First-principles data

According to r²SCAN, tetragonal Zn₄CuPd₃La₂ (P4̄m2) has a volume of 19.1 Å³ per atom.
According to r²SCAN+D3(BJ), rhombohedral RbBrF₂ (R3̄m) (under biaxial strain of -0.75% in the (0001) plane) has a volume of 26.4 Å³ per atom.
According to r²SCAN+rVV10, cubic CuLaCs₂Cl₆ (Fm3̄m) has a volume of 29.4 Å³ per atom.
According to SevenNet-0 (machine-learned potential), cubic PdNbTi₂ (Fm3̄m) has a volume of 16.5 Å³ per atom.
According to rev-vdW-DF2, rhombohedral AuBiPbS₃ (R3m) has a volume of 28.1 Å³ per atom.
According to r²SCAN, hexagonal Sn₂GaTi₆ (P6̄2m) has a volume of 18.2 Å³ per atom.
At the r²SCAN+rVV10 level, trigonal Zr₄HfSe₅Te₅ (P3m1) shows a volume of 28.3 Å³ per atom.
At the PBEsol level, orthorhombic VMg₃O₄ (Cmmm) (remark: not the ground state) shows a volume of 9.5 Å³ per atom.
According to r²SCAN, triclinic Cu₂AgAlNi₁₂ (P1̄) (under biaxial strain of +1.5% in the (010) plane) has a volume of 11.3 Å³ per atom.
At the r²SCAN level, tetragonal GaBiO₃ (I4/m) shows a volume of 14.1 Å³ per atom.
At the r²SCAN level, a substitutionally disordered alloy of GaN₀.₀₆₇P₀.₉₃₃ (P6₃mc) shows a volume of 19.5 Å³ per atom.
According to r²SCAN, tetragonal CuNi₃Sc₄ (P4/mmm) has a volume of 15.9 Å³ per atom.